Calculations on CaPo4SrTh (space group P2/m) with r2SCAN meta-GGA yield a cell volume V (Z = 1) of 294.0 Å³.
Calculations on ErK2NdSe4 (space group P2/m) with r2SCAN+rVV10 yield a cell volume V (Z = 1) of 233.5 Å³.
Calculations on Co2FeNi3 (space group C2/m) with EAM (force field) yield a volume of the unit cell (12 atoms) of 133.0 Å³.
With r2SCAN meta-GGA, we obtain for GaHf4N2Sn2 (space group P63/mmc) a unit cell volume (18 atoms) of 323.8 Å³.
With DFT (PBE), we obtain for Zn3CdS2Se2 (space group Pm) a cell volume V of 186.5 Å³ and a number of atoms in the cell of 8.
With HISS+SOC, we obtain for CoPtW2P4 (space group P-3m1) a unit cell volume of 109.5 Å³, a number of formula units Z of 1 and a volume per atom of 13.68 Å³.
Calculations on SrAlO3 (space group Pm-3m) with TPSS yield a unit cell volume of 55.31 Å³ and a number of atoms in the cell of 5.
Calculations on MgCdZn2Te4 (space group P3m1) with r2SCAN+D3(BJ) yield a unit cell volume of 247.4 Å³ and a number of atoms in the cell of 8.